DFT results

Compound  Space group  Functional  Remark  Result
Ti2Sn  I4/mmm  HSE06  -  cell volume 108.0 Å³; number of formula units Z 2; volume per atom 18.00 Å³
triclinic ScBr2Cl  P1  PET-OMat-S+D3(BJ) (machine-learned potential)  -  cell volume (8 atoms) 230.2 Å³; volume per atom 28.77 Å³
Rh7Pt  Fm-3m  GFN1-xTB (tight binding)  -  unit-cell volume 469.5 Å³; number of formula units Z 4
orthorhombic AlCuCo  Imma  PBEsol  -  cell volume V 146.3 Å³; number of atoms in the cell 12; volume per atom 12.19 Å³
Sn3HfO8  Cmmm  HISS+SOC  -  unit cell volume 287.0 Å³; number of formula units Z 2
tetragonal CdTl2GeSe4  I-42m  r2SCAN  -  cell volume (Z = 2) 446.0 Å³
tetragonal In5Co4Fe  P4/mmm  PBEsol  -  volume of the conventional unit cell (Z = 1) 147.5 Å³
tetragonal FeLiP  P4/nmm  PET-OMAD-S (machine-learned potential)  -  unit cell volume 77.37 Å³; number of atoms in the cell 6
monoclinic NbTaO5  P21/m  PET-OMAD-S (machine-learned potential)  -  volume of the conventional unit cell 192.6 Å³; number of formula units Z 2; volume per atom 13.76 Å³
orthorhombic CdNaRbTeSe  Ama2  vdW-DF-cx  -  cell volume 657.5 Å³; number of formula units Z 4
orthorhombic Al3Cu2Ir  Cmmm  PBEsol  -  cell volume (12 atoms) 156.8 Å³; volume per atom 13.07 Å³
hcp indium  P63/mmc  PBEsol  -  unit cell volume 51.61 Å³; number of atoms in the cell 2
orthorhombic PdSc2Se  Cmcm  r2SCAN  -  unit cell volume (16 atoms) 314.9 Å³; volume per atom 19.68 Å³
Sn3GeSe4  P4/mmm  r2SCAN  -  volume of the unit cell 207.6 Å³; number of atoms in the cell 8; volume per atom 25.95 Å³
Mg4Ag6InHg  P2/m  PET-MAD-S 1.6 (machine-learned potential)  -  unit cell volume (Z = 1) 220.6 Å³
tetragonal In4Rh  P4/mmm  r2SCAN  -  unit-cell volume 121.3 Å³; number of atoms in the cell 5
orthorhombic ZrHfN3  Pbam  r2SCAN  -  conventional cell volume (Z = 4) 259.4 Å³
monoclinic HgZnMg3STe4  Cm  HSE06  -  unit cell volume 1238 Å³; number of atoms in the cell 40
monoclinic HgMg3Se3Te  Pm  r2SCAN  -  cell volume 229.1 Å³; number of atoms in the cell 8
CdZn4SeTe4  R3m  LDA  -  conventional cell volume (hexagonal axes) 821.2 Å³; number of formula units Z 3; volume per atom 27.37 Å³
Mg2SeTe  P4/mmm  LDA  -  cell volume (4 atoms) 89.80 Å³
triclinic SnFrTe3  P-1  r²SCAN+D3(BJ)-ATM  -  cell volume V (Z = 2) 438.6 Å³
tetragonal BiAu2Pt2Ba2AsP2  P4mm  SOGGA11  -  cell volume V 222.2 Å³; number of formula units Z 1; volume per atom 22.22 Å³
rhombohedral NiGeO3  R3c  r2SCAN  not the ground state  unit cell volume (hexagonal axes) 282.0 Å³; number of atoms in the cell 30
In4Ga3P6Sb  R3m  HSE06  -  cell volume (hexagonal axes, 42 atoms) 1033 Å³
monoclinic Ni8NbZr7BAs7  Pm  PBEsol  -  unit cell volume (24 atoms) 347.5 Å³; volume per atom 14.48 Å³
orthorhombic Al4Cu2Ag  Fmm2  PBEsol  -  unit cell volume 408.4 Å³; number of atoms in the cell 28; volume per atom 14.59 Å³
orthorhombic Al4Pt2W2Nb  C222  r2SCAN  -  unit cell volume 279.5 Å³; number of atoms in the cell 18
AgInSe2  R-3m  PET-OMat-S (machine-learned potential)  -  volume of the conventional unit cell (hexagonal axes) 276.4 Å³; number of atoms in the cell 12
orthorhombic Au2Ni2MnSr  Pnma  PBE  -  conventional cell volume 457.7 Å³; number of atoms in the cell 24
rhombohedral Ga3InAs3Sb  R3m  PBEsol  -  conventional cell volume (hexagonal axes, 24 atoms) 612.2 Å³
tetragonal Ni2AsCl  P4mm  rev-vdW-DF2  -  unit cell volume 67.92 Å³; number of atoms in the cell 4